Computed values

With HSE06 + spin-orbit coupling, we obtain for In0.3125Al0.6875As0.5P0.5/GaAs0.625P0.375 on GaAs(001) a conduction-band offset (GaAs$_{0.625}$P$_{0.375}$ minus In$_{0.3125}$Al$_{0.6875}$As$_{0.5}$P$_{0.5}$) of 0.029 eV, a valence-band offset (In$_{0.3125}$Al$_{0.6875}$As$_{0.5}$P$_{0.5}$ minus GaAs$_{0.625}$P$_{0.375}$) of -0.406 eV, a calculated band gap E$_{g}$ of In$_{0.3125}$Al$_{0.6875}$As$_{0.5}$P$_{0.5}$ of 1.983 eV and a calculated band gap E$_{g}$ of GaAs$_{0.625}$P$_{0.375}$ of 1.605 eV.

With HSE06 + spin-orbit coupling, we obtain for the In$_{0.75}$Al$_{0.25}$As–InAs$_{0.6875}$P$_{0.3125}$ heterointerface, coherently strained to (001)-oriented In$_{0.75}$Al$_{0.25}$As a conduction-band offset (InAs$_{0.6875}$P$_{0.3125}$ minus In$_{0.75}$Al$_{0.25}$As) of -0.193 eV, a valence-band offset (In$_{0.75}$Al$_{0.25}$As minus InAs$_{0.6875}$P$_{0.3125}$) of -0.0469 eV, a calculated band gap E$_{g}$ of In$_{0.75}$Al$_{0.25}$As of 0.851 eV and a calculated band gap E$_{g}$ of InAs$_{0.6875}$P$_{0.3125}$ of 0.612 eV.

Calculations on the Hg$_{0.5}$Zn$_{0.5}$Se–In$_{0.6875}$Al$_{0.3125}$P heterointerface, coherently strained to (110)-oriented In$_{0.25}$Ga$_{0.75}$As with HSE06 + spin-orbit coupling (remark: this method failed a lab check: barrier for electrons) yield a conduction-band offset (In$_{0.6875}$Al$_{0.3125}$P minus Hg$_{0.5}$Zn$_{0.5}$Se) of 1.05 eV.

Calculations on the In$_{0.125}$Al$_{0.8125}$Ga$_{0.0625}$As$_{0.0625}$P$_{0.9375}$–In$_{0.0625}$Al$_{0.625}$Ga$_{0.3125}$As heterointerface, coherently strained to (001)-oriented In$_{0.5625}$Al$_{0.4375}$P with HSE06 + spin-orbit coupling yield a conduction-band offset (In$_{0.0625}$Al$_{0.625}$Ga$_{0.3125}$As minus In$_{0.125}$Al$_{0.8125}$Ga$_{0.0625}$As$_{0.0625}$P$_{0.9375}$) of 0.498 eV, a valence-band offset (In$_{0.125}$Al$_{0.8125}$Ga$_{0.0625}$As$_{0.0625}$P$_{0.9375}$ minus In$_{0.0625}$Al$_{0.625}$Ga$_{0.3125}$As) of -0.406 eV, a calculated band gap E$_{g}$ of In$_{0.125}$Al$_{0.8125}$Ga$_{0.0625}$As$_{0.0625}$P$_{0.9375}$ of 1.83 eV and a calculated band gap E$_{g}$ of In$_{0.0625}$Al$_{0.625}$Ga$_{0.3125}$As of 1.92 eV.

Calculations on GaP0.875Sb0.125/GaP on GaP(001) with HSE06 + spin-orbit coupling yield a conduction-band offset (GaP minus GaP$_{0.875}$Sb$_{0.125}$) of 0.108 eV, a valence-band offset (GaP$_{0.875}$Sb$_{0.125}$ minus GaP) of 0.461 eV, a calculated band gap E$_{g}$ of GaP$_{0.875}$Sb$_{0.125}$ of 1.650 eV and a calculated band gap E$_{g}$ of GaP of 2.218 eV.

With a dielectric-dependent hybrid + spin-orbit coupling, we obtain for the PbSnO$_{3}$–Sr$_{0.5}$Pb$_{0.5}$HfO$_{3}$ heterointerface, coherently strained to (001)-oriented PbSnO$_{3}$ (remark: this method failed a lab check: barrier for electrons) a conduction-band offset (Sr$_{0.5}$Pb$_{0.5}$HfO$_{3}$ minus PbSnO$_{3}$) of 1.465 eV.

Calculations on the PbHfO$_{3}$–BiInO$_{3}$ heterointerface, coherently strained to (001)-oriented PrScO$_{3}$ with a dielectric-dependent hybrid + spin-orbit coupling (remark: this method failed a lab check: barrier for electrons) yield a conduction-band offset (BiInO$_{3}$ minus PbHfO$_{3}$) of 0.048 eV.

With a dielectric-dependent hybrid + spin-orbit coupling, we obtain for the YInO$_{3}$–PbZrO$_{3}$ heterointerface, coherently strained to (001)-oriented BiScO$_{3}$ (remark: this method failed a lab check: barrier for electrons) a conduction-band offset (PbZrO$_{3}$ minus YInO$_{3}$) of -0.743 eV.

Calculations on the In$_{0.6875}$Al$_{0.3125}$P–MgS heterointerface, coherently strained to (110)-oriented Ge with HSE06 + spin-orbit coupling (remark: this method failed a lab check: barrier for electrons) yield a conduction-band offset (MgS minus In$_{0.6875}$Al$_{0.3125}$P) of 0.374 eV.

Calculations on Zn0.125Cd0.875S/Hg0.6875Mg0.3125S on ZnSe0.5625Te0.4375(110) with HSE06 + spin-orbit coupling yield a conduction-band offset (Hg$_{0.6875}$Mg$_{0.3125}$S minus Zn$_{0.125}$Cd$_{0.875}$S) of -0.539 eV, a valence-band offset (Zn$_{0.125}$Cd$_{0.875}$S minus Hg$_{0.6875}$Mg$_{0.3125}$S) of -0.277 eV, a calculated band gap E$_{g}$ of Zn$_{0.125}$Cd$_{0.875}$S of 2.150 eV and a calculated band gap E$_{g}$ of Hg$_{0.6875}$Mg$_{0.3125}$S of 1.333 eV.

Calculations on the GaAs$_{0.0625}$Sb$_{0.9375}$–GaP$_{0.125}$Sb$_{0.875}$ heterointerface, coherently strained to (001)-oriented GaSb with HSE06 + spin-orbit coupling yield a conduction-band offset (GaP$_{0.125}$Sb$_{0.875}$ minus GaAs$_{0.0625}$Sb$_{0.9375}$) of -0.005 eV, a valence-band offset (GaAs$_{0.0625}$Sb$_{0.9375}$ minus GaP$_{0.125}$Sb$_{0.875}$) of 0.001 eV, a calculated band gap E$_{g}$ of GaAs$_{0.0625}$Sb$_{0.9375}$ of 0.500 eV and a calculated band gap E$_{g}$ of GaP$_{0.125}$Sb$_{0.875}$ of 0.495 eV.

With a dielectric-dependent hybrid + spin-orbit coupling, we obtain for the β-Al$_{0.25}$In$_{0.25}$Ga$_{1.5}$O$_{3}$–β-Al$_{0.75}$Ga$_{1.25}$O$_{3}$ heterointerface, coherently strained to (−201)-oriented β-Ga$_{2}$O$_{3}$ a conduction-band offset (β-Al$_{0.75}$Ga$_{1.25}$O$_{3}$ minus β-Al$_{0.25}$In$_{0.25}$Ga$_{1.5}$O$_{3}$) of 0.457 eV, a calculated band gap E$_{g}$ of β-Al$_{0.25}$In$_{0.25}$Ga$_{1.5}$O$_{3}$ of 5.051 eV and a calculated band gap E$_{g}$ of β-Al$_{0.75}$Ga$_{1.25}$O$_{3}$ of 5.731 eV.

With a dielectric-dependent hybrid + spin-orbit coupling, we obtain for Ba0.5Sr0.5HfO3/CaZrO3 on PbZr0.25Hf0.75O3(001) (remark: this method failed a lab check: barrier for electrons) a conduction-band offset (CaZrO$_{3}$ minus Ba$_{0.5}$Sr$_{0.5}$HfO$_{3}$) of 0.014 eV.

With HSE06 + spin-orbit coupling, we obtain for the GaSb–Al$_{0.4375}$Ga$_{0.5625}$Sb heterointerface, coherently strained to (110)-oriented GaSb a conduction-band offset (Al$_{0.4375}$Ga$_{0.5625}$Sb minus GaSb) of 0.334 eV, a valence-band offset (GaSb minus Al$_{0.4375}$Ga$_{0.5625}$Sb) of 0.180 eV, a calculated band gap E$_{g}$ of GaSb of 0.593 eV and a calculated band gap E$_{g}$ of Al$_{0.4375}$Ga$_{0.5625}$Sb of 1.107 eV.

With HSE06 + spin-orbit coupling, we obtain for the In$_{0.5}$Ga$_{0.5}$As–GaAs$_{0.375}$Sb$_{0.625}$ heterointerface, coherently strained to (001)-oriented InP a conduction-band offset (GaAs$_{0.375}$Sb$_{0.625}$ minus In$_{0.5}$Ga$_{0.5}$As) of 0.497 eV, a valence-band offset (In$_{0.5}$Ga$_{0.5}$As minus GaAs$_{0.375}$Sb$_{0.625}$) of -0.501 eV, a calculated band gap E$_{g}$ of In$_{0.5}$Ga$_{0.5}$As of 0.652 eV and a calculated band gap E$_{g}$ of GaAs$_{0.375}$Sb$_{0.625}$ of 0.648 eV.

With HSE06 + spin-orbit coupling, we obtain for Zn0.5625Cd0.4375Se/MgSe on Zn0.75Cd0.25Se(001) a conduction-band offset (MgSe minus Zn$_{0.5625}$Cd$_{0.4375}$Se) of 0.878 eV, a valence-band offset (Zn$_{0.5625}$Cd$_{0.4375}$Se minus MgSe) of 0.873 eV, a calculated band gap E$_{g}$ of Zn$_{0.5625}$Cd$_{0.4375}$Se of 1.79 eV and a calculated band gap E$_{g}$ of MgSe of 3.54 eV.

With a dielectric-dependent hybrid + spin-orbit coupling, we obtain for the β-Al$_{0.25}$In$_{0.25}$Ga$_{1.5}$O$_{3}$–β-Al$_{0.5}$Ga$_{1.5}$O$_{3}$ heterointerface, coherently strained to (−201)-oriented β-Ga$_{2}$O$_{3}$ a conduction-band offset (β-Al$_{0.5}$Ga$_{1.5}$O$_{3}$ minus β-Al$_{0.25}$In$_{0.25}$Ga$_{1.5}$O$_{3}$) of 0.257 eV, a calculated band gap E$_{g}$ of β-Al$_{0.25}$In$_{0.25}$Ga$_{1.5}$O$_{3}$ of 5.05 eV and a calculated band gap E$_{g}$ of β-Al$_{0.5}$Ga$_{1.5}$O$_{3}$ of 5.41 eV.

Calculations on In0.4375Al0.5625As/GaAs0.375Sb0.625 on InP(001) with HSE06 + spin-orbit coupling yield a conduction-band offset (GaAs$_{0.375}$Sb$_{0.625}$ minus In$_{0.4375}$Al$_{0.5625}$As) of -0.056 eV, a valence-band offset (In$_{0.4375}$Al$_{0.5625}$As minus GaAs$_{0.375}$Sb$_{0.625}$) of -0.824 eV, a calculated band gap E$_{g}$ of In$_{0.4375}$Al$_{0.5625}$As of 1.528 eV and a calculated band gap E$_{g}$ of GaAs$_{0.375}$Sb$_{0.625}$ of 0.648 eV.

Calculations on the Zn$_{0.25}$Cd$_{0.75}$Se–Hg$_{0.25}$Mg$_{0.75}$Se heterointerface, coherently strained to (001)-oriented Zn$_{0.25}$Cd$_{0.75}$Se with HSE06 + spin-orbit coupling yield a conduction-band offset (Hg$_{0.25}$Mg$_{0.75}$Se minus Zn$_{0.25}$Cd$_{0.75}$Se) of 0.296 eV, a valence-band offset (Zn$_{0.25}$Cd$_{0.75}$Se minus Hg$_{0.25}$Mg$_{0.75}$Se) of 0.352 eV, a calculated band gap E$_{g}$ of Zn$_{0.25}$Cd$_{0.75}$Se of 1.535 eV and a calculated band gap E$_{g}$ of Hg$_{0.25}$Mg$_{0.75}$Se of 2.184 eV.

Calculations on the In$_{0.25}$Al$_{0.75}$As–In$_{0.8125}$Ga$_{0.1875}$P heterointerface, coherently strained to (110)-oriented InP with HSE06 + spin-orbit coupling yield a conduction-band offset (In$_{0.8125}$Ga$_{0.1875}$P minus In$_{0.25}$Al$_{0.75}$As) of -0.500 eV, a valence-band offset (In$_{0.25}$Al$_{0.75}$As minus In$_{0.8125}$Ga$_{0.1875}$P) of 0.097 eV, a calculated band gap E$_{g}$ of In$_{0.25}$Al$_{0.75}$As of 1.713 eV and a calculated band gap E$_{g}$ of In$_{0.8125}$Ga$_{0.1875}$P of 1.310 eV.

With HSE06 + spin-orbit coupling, we obtain for the MgSe–MgS$_{0.75}$Se$_{0.0625}$Te$_{0.1875}$ heterointerface, coherently strained to (001)-oriented MgS$_{0.75}$Se$_{0.0625}$Te$_{0.1875}$ a conduction-band offset (MgS$_{0.75}$Se$_{0.0625}$Te$_{0.1875}$ minus MgSe) of 0.0883 eV, a valence-band offset (MgSe minus MgS$_{0.75}$Se$_{0.0625}$Te$_{0.1875}$) of -0.297 eV, a calculated band gap E$_{g}$ of MgSe of 3.54 eV and a calculated band gap E$_{g}$ of MgS$_{0.75}$Se$_{0.0625}$Te$_{0.1875}$ of 3.33 eV.

Calculations on the InP$_{0.6875}$Sb$_{0.3125}$–InP$_{0.8125}$Sb$_{0.1875}$ heterointerface, coherently strained to (110)-oriented In$_{0.75}$Al$_{0.25}$As with HSE06 + spin-orbit coupling yield a conduction-band offset (InP$_{0.8125}$Sb$_{0.1875}$ minus InP$_{0.6875}$Sb$_{0.3125}$) of -0.078 eV, a valence-band offset (InP$_{0.6875}$Sb$_{0.3125}$ minus InP$_{0.8125}$Sb$_{0.1875}$) of 0.240 eV, a calculated band gap E$_{g}$ of InP$_{0.6875}$Sb$_{0.3125}$ of 0.654 eV and a calculated band gap E$_{g}$ of InP$_{0.8125}$Sb$_{0.1875}$ of 0.816 eV.

With HSE06 + spin-orbit coupling, we obtain for the MgSe–Zn$_{0.625}$Mg$_{0.375}$Se$_{0.8125}$Te$_{0.1875}$ heterointerface, coherently strained to (001)-oriented InP a conduction-band offset (Zn$_{0.625}$Mg$_{0.375}$Se$_{0.8125}$Te$_{0.1875}$ minus MgSe) of -0.333 eV, a valence-band offset (MgSe minus Zn$_{0.625}$Mg$_{0.375}$Se$_{0.8125}$Te$_{0.1875}$) of -0.878 eV, a calculated band gap E$_{g}$ of MgSe of 3.524 eV and a calculated band gap E$_{g}$ of Zn$_{0.625}$Mg$_{0.375}$Se$_{0.8125}$Te$_{0.1875}$ of 2.312 eV.

With HSE06 + spin-orbit coupling, we obtain for the InAs$_{0.6875}$P$_{0.3125}$–In$_{0.75}$Al$_{0.25}$As heterointerface, coherently strained to (001)-oriented In$_{0.8125}$Ga$_{0.1875}$As a conduction-band offset (In$_{0.75}$Al$_{0.25}$As minus InAs$_{0.6875}$P$_{0.3125}$) of 0.186 eV, a valence-band offset (InAs$_{0.6875}$P$_{0.3125}$ minus In$_{0.75}$Al$_{0.25}$As) of 0.018 eV, a calculated band gap E$_{g}$ of InAs$_{0.6875}$P$_{0.3125}$ of 0.610 eV and a calculated band gap E$_{g}$ of In$_{0.75}$Al$_{0.25}$As of 0.814 eV.